Q: What does optB86b-vdW+U give for AlCaIn2Mn (No. 123) (remark: not the ground state; doubtful)?
A: The volume of the conventional unit cell is 114.6 Å³, the number of formula units Z is 1 and the volume per atom is 22.93 Å³.

Task: estimate the DFT-PBEsol result for As4Ga5Sb (No. 8).
Answer: unit cell volume 481.3 Å³ and number of formula units Z 2

Task: estimate the DFT-PBEsol result for Al4AsNP2 (No. 156).
Answer: cell volume 146.5 Å³ and number of formula units Z 1

Task: estimate the r²SCAN+U result for Li2Mn2O12P3 (No. 14).
Answer: unit-cell volume (Z = 4) 838.3 Å³

Q: What does r²SCAN+U+rVV10 give for manganous bicarbonate (Mn(HCO3)2) (No. 61)?
A: The unit cell volume (44 atoms) is 422.8 Å³.

Q: What does DFT-r2SCAN give for CaO6Rh2Ru (No. 146)?
A: The unit-cell volume (hexagonal axes) is 340.8 Å³ and the number of atoms in the cell is 30.

Q: What does DFT-HSE06 give for Ta3C2 (P4/mbm)?
A: The unit cell volume (10 atoms) is 119.3 Å³.

Task: estimate the DFT-PBE result for GeO4Sn (No. 65).
Answer: unit cell volume 133.2 Å³ and number of formula units Z 2

Q: What does OFR2 give for CuMgO2 (No. 123)?
A: The unit cell volume is 39.60 Å³, the number of atoms in the cell is 4 and the volume per atom is 9.901 Å³.

Task: estimate the rev-vdW-DF2 result for Ni2PtSe3Te3 (No. 146).
Answer: conventional cell volume (hexagonal axes) 566.3 Å³ and number of atoms in the cell 27

Task: estimate the DFT-HSE06 result for Cl4SeTe3Zr2 (No. 8).
Answer: unit cell volume 643.3 Å³, number of atoms in the cell 20 and volume per atom 32.16 Å³

Task: estimate the DFT-PBEsol result for F4MgTl2 (No. 139).
Answer: volume of the unit cell (Z = 2) 225.7 Å³

Task: estimate the DFT-r2SCAN result for Al2GeV (No. 139).
Answer: cell volume V (Z = 2) 118.4 Å³

Q: What does revPBE0 give for ordered In0.25Ga0.75P0.5Sb0.5 (No. 5)?
A: The unit-cell volume is 414.3 Å³, the number of atoms in the cell is 16 and the volume per atom is 25.89 Å³.

Q: What does DFT-r2SCAN give for Na2O3Ti (No. 15)?
A: The conventional cell volume is 318.0 Å³, the number of formula units Z is 4 and the volume per atom is 13.25 Å³.

Q: What does DFT-r2SCAN give for delafossite CuO2Pr?
A: The unit cell volume (hexagonal axes, 12 atoms) is 212.3 Å³ and the volume per atom is 17.69 Å³.

Task: estimate the r²SCAN+rVV10 result for LuScS2Cl2 (Pmm2).
Answer: volume of the unit cell (Z = 1) 144.5 Å³

Q: What does MACE-MPA-0 (machine-learned potential) give for CrRu8 (No. 139)?
A: The volume of the unit cell is 249.2 Å³ and the number of formula units Z is 2.

Task: estimate the DFT-r2SCAN result for ClHK2S (No. 11).
Answer: volume of the conventional unit cell (Z = 2) 264.7 Å³

Q: What does SevenNet-0 (machine-learned potential) give for Ge2Ni5Si3 (No. 123) (remark: doubtful: it relaxed to a cell whose proportions differ from the given one's by over 8%)?
A: The cell volume is 120.6 Å³ and the number of formula units Z is 1.

Task: estimate the DFT-HSE06 result for magnesium carbodiimide (MgCN2) (No. 166).
Answer: unit cell volume (hexagonal axes, Z = 3) 130.6 Å³

Q: What does r²SCAN+rVV10 give for cesium trichlorostannate (CsSnCl3) (No. 62)?
A: The unit-cell volume (Z = 4) is 623.6 Å³.

Q: What does r²SCAN+rVV10 give for AlNaTe2 (No. 33)?
A: The unit cell volume is 504.5 Å³, the number of formula units Z is 4 and the volume per atom is 31.53 Å³.

Q: What does HSE06+D3 give for alamosite (lead(II) metasilicate)?
A: The cell volume V (60 atoms) is 871.2 Å³.